First-principles data

We ran r2SCAN+rVV10 on MnSbSe<sub>4</sub> (space group P2/m) and found that its highest phonon frequency ω<sub>max</sub> is 271 cm-1, its average phonon frequency is 143 cm-1, its θ<sub>D</sub> (from mean phonon frequency) is 275 K, its largest frequency gap in the phonon band structure is 0 cm-1, its zero-point vibrational energy is 26.6 meV per atom and its isochoric specific heat capacity (298 K) is 0.290 J/g·K.

When AgRuS<sub>3</sub> (space group Pca2<sub>1</sub>) is calculated with r2SCAN+rVV10, the volumetric mass density is 6.12 g cm⁻³, the E<sub>hull</sub> (compound itself excluded from the hull) is 79 meV per atom, the energy of cohesion is 4.22 eV/atom and the density of states at the Fermi level is 0.04 per eV per atom.